crystal, symmetry, system, functional, remark, result
Ag₂CdSnTe₂Se₂, Fmm2, negative charge carriers (e⁻), r2SCAN + spin-orbit coupling, "The undoped crystal's own electrons and holes change the coefficient by 10 μV/K or more up to 10¹⁸ per cm³ at 300 K, up to 10¹⁹ at 600 K and up to 10¹⁹ at 900 K, and the second set's often at heavier doping and lower temperature too. Those values hang on the gap, and on giving electrons and holes the same relaxation time. r2SCAN usually makes a gap too narrow. HSE06 gives these bands a gap of 0.35 eV", "S (900 K, doping 1e+18 cm⁻³) -41 μV K⁻¹; S (900 K, doping 1e+19 cm⁻³) -73 μV K⁻¹; S (900 K, doping 1e+20 cm⁻³) -119 μV K⁻¹"
BiB₄O₆(OH)₃, P1̄, hole-type charge carriers, HSE06 + spin-orbit coupling, -, "S (900 K, doping 1e+18 cm⁻³) 758 μV K⁻¹; S (900 K, doping 1e+19 cm⁻³) 559 μV K⁻¹; S (900 K, doping 1e+20 cm⁻³) 361 μV K⁻¹; S (900 K, doping 1e+21 cm⁻³) 160 μV K⁻¹"
MgH4C4O6, C2/c, holes, r2SCAN + spin-orbit coupling, "The holes are so heavy that they may hop rather than move in bands, which the calculation assumes", "S (900 K, doping 1e+18 cm⁻³) 801 μV K⁻¹; S (900 K, doping 1e+19 cm⁻³) 603 μV K⁻¹; S (900 K, doping 1e+20 cm⁻³) 404 μV K⁻¹; S (900 K, doping 1e+21 cm⁻³) 202 μV K⁻¹"
Ca5Ge3O11, P-1, electrons, HSE06 + spin-orbit coupling, -, "S (900 K, doping 1e+18 cm⁻³) -537 μV K⁻¹; S (900 K, doping 1e+19 cm⁻³) -340 μV K⁻¹; S (900 K, doping 1e+20 cm⁻³) -157 μV K⁻¹"